DFT results

When Ga3Na4Si3O12Br sodalite is calculated with r2SCAN, the K/G is 2.44, the longitudinal sound velocity vL is 5.59 km s⁻¹, the shear-wave speed cs is 2.88 km s⁻¹, the vm is 3.22 km s⁻¹, the θD is 382 K and the glass limit of κ_lat is 1.0 W/m-K.

When NbBS (R-3m) is calculated with r2SCAN+rVV10 (remark: metallic, and in good metals electrons carry most of the heat), the K/G is 1.58, the longitudinal sound velocity vL is 5.35 km s⁻¹, the shear-wave speed cs is 3.13 km s⁻¹, the vm is 3.47 km s⁻¹, the θD is 428 K and the glass limit of κ_lat is 1.1 W/m-K.

We ran r2SCAN on TaO2 (I41/amd) (remark: metallic, and in good metals electrons carry most of the heat) and found that its K/G is 2.02, its longitudinal sound velocity vL is 6.01 km s⁻¹, its shear-wave speed cs is 3.28 km s⁻¹, its vm is 3.66 km s⁻¹, its θD is 480 K and its glass limit of κ_lat is 1.4 W/m-K.

When PdBaF5 (P-1) is calculated with r2SCAN, the K/G is 2.49, the longitudinal sound velocity vL is 3.51 km s⁻¹, the shear-wave speed cs is 1.80 km s⁻¹, the vm is 2.01 km s⁻¹, the θD is 244 K and the glass limit of κ_lat is 0.66 W/m-K.

We ran r2SCAN on AlFe4Ge (Pmc2_1) (remark: metallic, and in good metals electrons carry most of the heat) and found that its K/G is 2.25, its longitudinal sound velocity vL is 5.75 km s⁻¹, its shear-wave speed cs is 3.04 km s⁻¹, its vm is 3.40 km s⁻¹, its θD is 437 K and its glass limit of κ_lat is 1.2 W/m-K.

We ran r2SCAN+rVV10 on Ba3Ag4As4 (Immm) (remark: metallic, and in good metals electrons carry most of the heat) and found that its K/G is 2.06, its longitudinal sound velocity vL is 3.77 km s⁻¹, its shear-wave speed cs is 2.05 km s⁻¹, its vm is 2.28 km s⁻¹, its θD is 234 K and its glass limit of κ_lat is 0.52 W/m-K.

When Rh7Ca4Sb6 (Im-3m) is calculated with r2SCAN (remark: metallic, and in good metals electrons carry most of the heat), the K/G is 1.67, the longitudinal sound velocity vL is 4.93 km s⁻¹, the shear-wave speed cs is 2.84 km s⁻¹, the vm is 3.16 km s⁻¹, the θD is 348 K and the glass limit of κ_lat is 0.81 W/m-K.

When Ba5Ga2Sb (I4/mcm) is calculated with r2SCAN (remark: metallic, and in good metals electrons carry most of the heat), the K/G is 1.70, the longitudinal sound velocity vL is 2.94 km s⁻¹, the shear-wave speed cs is 1.69 km s⁻¹, the vm is 1.87 km s⁻¹, the θD is 162 K and the glass limit of κ_lat is 0.30 W/m-K.